## SrCa2Au2 in P4/mbm
r2SCAN results
unit cell volume (Z = 2): 286.1 Å³

## Pd2PbBi in Cm
r2SCAN results
volume of the conventional unit cell (16 atoms): 338.7 Å³
volume per atom: 21.17 Å³

## Bi₄SSeTe₄ in R3m
rev-vdW-DF2 results
conventional cell volume (hexagonal axes): 962.4 Å³
number of formula units Z: 3

## V₇O₈ in I4̄2m
r2SCAN results
unit-cell volume: 298.5 Å³
number of formula units Z: 2

## Rh₅GaAl₄ in P4/mmm
r2SCAN results
unit-cell volume: 132.6 Å³
number of formula units Z: 1

## Bi2FeIrO8 in Cmmm
r2SCAN+U results
cell volume: 305.0 Å³
number of formula units Z: 2

## cubic cesium cadmium chloride in Pm3̄m
PW91 results
conventional cell volume: 150.6 Å³
number of atoms in the cell: 5
volume per atom: 30.12 Å³

## HfZrS3Te in Cm
r2SCAN+D3(BJ) results
cell volume: 302.3 Å³
number of formula units Z: 2